- Cd3HgSe4 (space group Pmn21), (010) surface, 14.9 Å film: hybrid DFT (HSE06) conduction band minimum below the vacuum level 4.6 eV
- double perovskite Ba$_2$YBiO$_6$(100) surface (space group Fm-3m, No. 225), Ba$_2$O$_2$-terminated, with YBiO$_4$ beneath, from the bulk band edges: hybrid DFT (HSE06) conduction band minimum below the vacuum level 1.5 eV
- triclinic sodium dipotassium citrate(001) surface (space group P-1, No. 2), H-terminated, with O beneath, from the bulk band edges: r2SCAN+rVV10 conduction band minimum below the vacuum level 0.5 eV
- Na2CoGeO4 (space group Pc), (010) surface, ending in O over NaCo, O and O, from the bulk band edges: hybrid DFT (HSE06) conduction band minimum below the vacuum level 2.3 eV
- NaBe4SbO7 (space group P63mc), (11-20) surface, ending in half a plane of Be2O4 over NaBe2SbO3, from the bulk band edges: hybrid DFT (HSE06) conduction band minimum below the vacuum level 2.9 eV
- ThCr2Si2-type BaRu$_2$As$_2$(101) surface (space group I4/mmm, No. 139), 3.9 Å thick film: DFT-PBEsol conduction band minimum below the vacuum level 4.3 eV
- monoclinic RbIn$_3$S$_5$(101) surface (space group P2/m, No. 10), terminated by half a plane of Rb, with Rb and S beneath, from the bulk band edges: r2SCAN+rVV10 conduction band minimum below the vacuum level 3.1 eV
- PbAt2 (space group P63mc), sheet, 4 layers: HISS+SOC conduction band minimum below the vacuum level 4.5 eV
- TiGeTe6 (space group C2/m), sheet, 1 layer: optB86b-vdW conduction band minimum below the vacuum level 4.5 eV
- hexagonal gadolinium indate(10-10) surface (space group P6$_3$cm, No. 185), O-terminated, with GdInO, O and GdInO$_3$ beneath, from the bulk band edges: hybrid DFT (HSE06) conduction band minimum below the vacuum level 2.7 eV
- half-Heusler ScNiBi(100) surface, terminated by half a plane of Ni, with ScBi beneath, from the bulk band edges: DFT (r2SCAN) conduction band minimum below the vacuum level 3.4 eV
- SbSeCl, S$_{Se}$ defect in a sheet, substituted fraction x = 1/10: hybrid DFT (HSE06) conduction band minimum below the vacuum level 4.5 eV